First-principles data

Ba₃AlS₄Cl (Pnma) was studied in G0W0 from r²SCAN, before the exciton, where its theoretical G₀W₀ quasiparticle gap (excitonic effects neglected) equals 5.05 eV.
hexagonal GST-147 (P3̄m1) was studied in HSE, where its theoretical smallest direct gap equals 0.25 eV and its theoretical band gap with SOC equals 0.06 eV. In the lab, GeSb4Te7 (amorphous) shows an optical gap of 0.5 eV (film, optical transmission).
Within r²SCAN, Cu2ZnSiSe4 (I-4) is found to have an elastic constant C11 of 98.5 GPa, an elastic constant C12 of 55.9 GPa, an elastic constant C13 of 58.8 GPa, an elastic constant C33 of 97.7 GPa, an elastic constant C44 of 43.2 GPa and an elastic constant C66 of 42.9 GPa.
Ca₂Pd₂Ag (Immm) was studied in r²SCAN, where its highest phonon frequency ω_max equals 226 cm^-1, its mean vibrational frequency equals 125 cm^-1, its ΘD from the first moment of the phonon DOS equals 239 K, its width of the largest phonon bandgap equals 7 cm^-1, its zero-point energy correction equals 23.2 meV/atom and its constant-volume specific heat capacity at 298 K equals 0.301 J/g·K.
A (100) slab of Mg₄Rh₃Cu (I4/mmm) (8.7 Å film) was studied in HSE, where its D(E) averaged from about 0.2 eV below to about 0.2 eV above EF equals 0.242 states/eV per atom.
Ba₂Ga₂Sn₃ (C2/m) was studied in r²SCAN, where its ωp equals 2.54 eV, its vF,rms equals 4.74 ×10⁵ m/s, its product of electrical resistivity ρ and carrier mean free path λ equals 40.6 ×10⁻¹⁶ Ω m², its lowest Drude plasma frequency equals 1.58 eV, its largest principal plasma frequency equals 3.22 eV and its electrical resistivity times electron mean free path (ρ·λ) for transport along the best axis equals 27.1 ×10⁻¹⁶ Ω m².
The (110) surface of Ba2MgMoO6 (Fm-3m) was studied in r²SCAN+U, where its specific surface energy equals 1.1 J/m2.
The Cd_{Cs} defect in CsCdP₃O₉ (Pnma) was studied in r²SCAN with HSE06 band edges, where its N_unpaired (q = +1) equals 0.00, its N_unpaired (q = 0) equals 1 and its N_unpaired (q = -1) equals 0.00.
wurtzite BeO (P63mc) was studied in HSE, where its Debye characteristic temperature equals 1283 K. Experiment gives BeO (P63mc) a Debye temperature of 1173 K.
Within r²SCAN+U, Mg₅MnO₆ (C2/m) is found to have a me* of 0.37 m₀.
Within r²SCAN with spin–orbit coupling, electrons in Ag2HgSnS4 (I-42m) (remark: The undoped crystal's own electrons and holes change the coefficient by 10 μV/K or more up to 10¹⁸ per cm³ at 600 K and up to 10¹⁹ at 900 K, and the second set's often at heavier doping and lower temperature too. Those values hang on the gap, and on giving electrons and holes the same relaxation time. r2SCAN usually makes a gap too narrow. HSE06 gives these bands a gap of 0.96 eV) is found to have an absolute Seebeck coefficient S(T = 600 K) at doping level N = 1e+18 cm⁻³ of -209 μV/K, an absolute Seebeck coefficient S(T = 600 K) at doping level N = 1e+19 cm⁻³ of -126 μV/K and an absolute Seebeck coefficient S(T = 600 K) at doping level N = 1e+20 cm⁻³ of -49 μV/K.
The Mg_{Y} defect in YAl₃N₄ (Cm) was studied in DD-RSH-CAM, where its ZPL energy for electron capture by the 0 charge state equals 2.80 eV, its Franck–Condon relaxation energy on electron trapping by the 0 charge state equals 0.88 eV, its avg. phonon energy (e⁻ capture at q = 0) equals 67 meV, its lower-bound estimate of the Huang–Rhys parameter S for electron trapping in charge state 0 equals 13.0, its classical barrier for electron capture by multiphonon emission at a center of charge 0 equals 1.06 eV and its peak emission energy Eem for electron capture at charge 0 (if radiative) equals 1.93 eV.